First-principles data

* film of Sb2Te(0001) [P-3m1] on Ga2AsP(100) [P-4m2] [zincblende (110)], coincidence cell 2: r2SCAN+rVV10 (remark: this method failed a lab check: work of separation) separation work 0.446 J/m2
* orthorhombic PbICl (#62): r2SCAN+rVV10 G 12.1 GPa, Young modulus 31.2 GPa, transverse contraction ratio 0.29, mass per unit volume 6.79 g cm⁻³, bulk modulus under hydrostatic loading 20.5 GPa, elastic anisotropy (universal index) 3.6
* CaSc2VO6 (P1), at 300 K: r2SCAN+U frequency at 50% cumulative lattice thermal conductivity 70 1/cm, frequency at 90% cumulative lattice thermal conductivity 192 1/cm
* HgZnGeS4 (I-4): r²SCAN magnetic moment 0.00 μB/atom
* cubic Sr2Ru2O7 (#227): r²SCAN Bader volume averaged over Sr sites 15.6 Å³, Bader volume averaged over Ru sites 10.2 Å³, Bader volume averaged over O sites 13.0 Å³
* monoclinic CoB2O4 (#15): r2SCAN+U shifted to the HSE06 gap RI (long-wavelength limit) 1.80, clamped-ion dielectric permittivity ε(∞) 3.24, real part of the complex refractive index at 589 nm 1.82, double refraction at long wavelengths 0.024, birefringence value (Δn) at λ = 589 nm 0.030, Abbe no. 57
* cubic ordered Mg0.75Cd0.25S (#215): Boltzmann equation in r2SCAN proportion of κ_L due to wave-like phonon tunnelling at 300 K (Boltzmann equation, r2SCAN) 1.83 %, κ_L,max/κ_L,min at 300 K (r2SCAN, BTE) 1.00, minimum over directions of the r2SCAN lattice thermal conductivity (LTC) at 300 K 12.7 W/(m K), average phonon linewidth-to-frequency ratio at 300 K from the Boltzmann transport equation with r2SCAN 0.94 %, κ_l,avg (300 K, phonon BTE, r2SCAN) 12.69 W/(m K)
* Al8AsSb7 (P3m1): r2SCAN-L computed width of the largest electronic gap close to E_F 0.554 eV, computed occupied-unoccupied gap 0.554 eV